Simulation summary

formula	symmetry	functional	remark	net magnetic moment [μB per formula unit]
CsK3O	Pnma	r²SCAN	-	0.00
RbCaSb	P63/mmc	r2SCAN+rVV10	-	0.00
Tb2Ni2Zn	Immm	GGA-PBEsol	4f moments left out	0.00
Y3Au2	R-3	r²SCAN	-	0.00
RbIn3	P4/mmm	r²SCAN	-	0.00
Ba3HfSnS7	P63	r2SCANh	-	0.00
Sr2Ga2S5	P-3m1	rev-vdW-DF2	-	0.00
AgGa2	P4/mmm	r2SCAN+rVV10	-	0.00